DFT results

r2SCAN gives Al5Ge2O4(AsO4)5 (No. 1) a cell volume V of 492.5 Å³, a number of atoms in the cell of 36 and a volume per atom of 13.68 Å³.

PBEsol gives CoPdPt2N (P4/mmm) a unit cell volume (5 atoms) of 63.61 Å³.

r2SCAN predicts that skutterudite Sn3Ir2Se3 (No. 148) has a unit cell volume (hexagonal axes, 96 atoms) of 2203 Å³.

HSE06+D3 gives PF3 (No. 62) a volume of the unit cell (16 atoms) of 298.6 Å³.